RhTaO4 in P2/c; DFT-r2SCAN; Rh 4d PDOS per atom integrated over occupied states 7.2; occupied Rh 4d band center relative to the valence band maximum -2.56 eV; Ta 5d PDOS per atom integrated over occupied states 2.3; occupied Ta 5d band center relative to the valence band maximum -5.51 eV; O 2p PDOS per atom integrated over occupied states 4.9; occupied O 2p band center relative to the valence band maximum -4.59 eV
AlCl6Cs2Rb in Fm-3m, #225; r²SCAN+rVV10; Cs 5p PDOS per atom integrated over occupied states 6.0; occupied Cs 5p band center relative to the valence band maximum -6.20 eV; Rb 4p PDOS per atom integrated over occupied states 6.0; occupied Rb 4p band center relative to the valence band maximum -8.60 eV; Al 3p PDOS per atom integrated over occupied states 1.6; Cl 3p PDOS per atom integrated over occupied states 5.6
PSn5Y8 in I-4, #82; DFT-r2SCAN (remark: metallic, and in good metals electrons carry most of the heat); B/G 1.91; P-wave velocity VP 4.37 km/s; transverse wave speed cT 2.43 km/s; Debye sound velocity vD 2.70 km/s; Debye temperature 266 K; κph,min 0.56 W/m·K
Cl6KNpSn in P-31c, #163; r²SCAN+U; average QTAIM atomic volume of K 22.7 Å³; average QTAIM atomic volume of Np 21.6 Å³; average QTAIM atomic volume of Sn 22.6 Å³; average QTAIM atomic volume of Cl 37.3 Å³